[PBEsol with spin–orbit coupling] Sr₂PdAu₃Al₄ in P4̄m2: λ_ep = 0.50, share of the total EPC constant due to the three lowest-frequency phonon branches = 35 %, SC transition temperature (Tc) = 0.63 K, T_c (anisotropic) = 0.70 K, superconducting transition temperature from the McMillan formula = 0.79 K, superconducting transition temperature from the Allen–Dynes formula = 0.81 K
[r²SCAN+U+rVV10] Rb₂CrI₂Cl₂ in Cmce: EFG V_zz (Rb) = 1.04 ×10²¹ V/m², EFG asymmetry (Rb) = 0.00, modulus of the rubidium nuclear quadrupole coupling e²Qq/h = 3.36 MHz, highest-frequency Rb NQR line = 1.68 MHz, EFG V_zz (Cr) = -4.15 ×10²¹ V/m², EFG asymmetry (Cr) = 0.22
[DFT-HSE06] KNa₂BO₃ in Pmmn, oxygen-site nitrogen, site 4f at 0.54 0.25 0.66: (0/-1) thermodynamic transition level above the valence band edge = 3.15 eV, (0/-1) thermodynamic transition level below the conduction band edge = 1.53 eV
[r²SCAN+D4] TeSe₂ in P3̄m1: elastic shear modulus = 18 GPa, Young's modulus of elasticity = 44 GPa